{"compound": "magnesium nickel platinum oxide MgNiPt2O6", "space_group": "Cmmm", "system": "at T = 600 K", "method": "r2SCAN+U", "phonon frequency at 50% of cumulative κ_lat (grain size 100 nm) [cm^-1]": 105, "phonon frequency at 90% of cumulative κ_lat (grain size 100 nm) [cm^-1]": 367}
{"compound": "Pt-Ni-Ag compound Pt2NiAg", "space_group": "P4/mmm", "system": "(110) slab, 7.7 Å slab", "method": "PBEsol+DMFT", "largest persistent d-electron local moment in the paramagnet [μB]": 0.597, "maximum instantaneous local moment of a d shell [μB]": 1.077, "mass enhancement factor": 1.736}
{"compound": "Ta-V-Ru compound TaV2Ru", "space_group": "F-43m", "system": "(110) slab, 8.6 Å slab", "method": "DFT (PBEsol)", "surface energy per unit area [J m⁻²]": 2.97}
{"compound": "Sc-Pt-Mg compound Sc3Pt2Mg", "space_group": "P4/mmm", "method": "MACE-MPA-0 (machine-learned potential)", "volume [A^3/atom]": 19.5}
{"compound": "Ca6TaO8", "space_group": "Fm-3m", "method": "r2SCAN meta-GGA", "closest Ta–O contact distance [Å]": 2.05, "closest Ca–O contact distance [Å]": 2.37}
{"compound": "zinc beryllium telluride ZnBeTe2", "space_group": "Cm", "system": "at T = 300 K", "method": "r2SCAN+rVV10", "lattice contribution to the thermal conductivity along a within one grain of size 100 nm [W m-1 K-1]": 5.2, "phonon thermal conductivity in the b direction inside one 100 nm grain [W m-1 K-1]": 8.3, "intragranular κ_lat along the c axis (grain size 100 nm) [W m-1 K-1]": 6.3}
{"compound": "cesium thallium scandium sulfide CsTlSc2S4", "space_group": "P-6m2", "method": "r2SCAN shifted to the HSE06 gap", "zero-frequency electronic refractive index": 2.50, "electronic contribution to the dielectric constant": 6.26, "refractive index at 589 nm": 2.68, "long-wavelength birefringence": 0.006, "double refraction for 589 nm light": 0.002, "optical absorption edge at 1 μm⁻¹ (direct transitions only) [eV]": 3.17}
{"compound": "Sc-Pt-Ga compound Sc6PtGa5", "space_group": "Cmmm", "method": "r2SCAN meta-GGA", "mean Sc Bader volume [Å³]": 11.8, "mean Pt Bader volume [Å³]": 29.1, "mean Ga Bader volume [Å³]": 24.6}
{"compound": "Th-Co-Ni compound ThCo2Ni3", "space_group": "Cmmm", "method": "r2SCAN, at 300 K with vibrations", "r2SCAN volume at 300 K including vibrational effects [A^3/atom]": 14.11}
{"compound": "Fm-3m Au(110) on F-43m LiZnN(110)", "method": "r2SCAN+rVV10 with HSE06 band edges", "remark": "this method failed a lab check: a barrier's change between two metals on one substrate", "n-type SBH [eV]": 1.02, "p-type SBH [eV]": 0.875}
{"compound": "Y-Ag-Au-Al compound Y4Ag2AuAl", "space_group": "R-3m", "method": "r2SCAN meta-GGA", "hyperbolic bandwidth [eV]": 0.00, "absorptive part ε2 of the interband dielectric function averaged from 800 to 2500 nm": 27}
{"compound": "Ni-Pd-Zn compound NiPd2Zn3", "space_group": "P4/mmm", "method": "r2SCAN meta-GGA", "real dielectric function ε1(633 nm)": -6.7, "imaginary part of the dielectric constant at a wavelength of 633 nm": 12}